DFT results

crystal	symmetry	case	theory	result
Na₃PaF₈	I4/mmm	-	r²SCAN	mass density 4.72 g cm⁻³; energy relative to competing phases -46 meV per atom; crystal binding energy relative to isolated atoms 5.00 eV/atom
Cs₂CaH₄	I4/mmm	-	r2SCAN+rVV10	mass density 3.24 g cm⁻³; energy relative to competing phases -4 meV per atom; crystal binding energy relative to isolated atoms 2.35 eV/atom
K₂CoO₂	Ibam	-	r2SCAN+rVV10	mass density 3.45 g cm⁻³; crystal binding energy relative to isolated atoms 3.80 eV/atom
SrMn₂As₂	I4/mmm	-	r²SCAN	mass density 5.29 g cm⁻³; crystal binding energy relative to isolated atoms 3.72 eV/atom
HfTaGaC	R3m	-	PBEsol	mass density 12.35 g cm⁻³; total density of states (TDOS) at EF 0.28 per eV per atom
Os2WAl	Fm-3m	-	r²SCAN	mass density 17.09 g cm⁻³; crystal binding energy relative to isolated atoms 7.13 eV/atom; total density of states (TDOS) at EF 0.68 per eV per atom
B2 YZn	Pm-3m	+3% uniaxial strain along [001]	PBEsol	mass density 5.828 g cm⁻³; ⟨dNN⟩ 3.058 Å; d_min(Y–first shell) 3.058 Å; maximum distance from Y to its first-shell neighbors 3.058 Å; average strain perpendicular to the loading direction -1.139 %
ZrTaTe	P4/nmm	-	r2SCAN+rVV10	mass density 9.54 g cm⁻³; energy relative to competing phases 157 meV per atom; crystal binding energy relative to isolated atoms 6.17 eV/atom; total density of states (TDOS) at EF 0.68 per eV per atom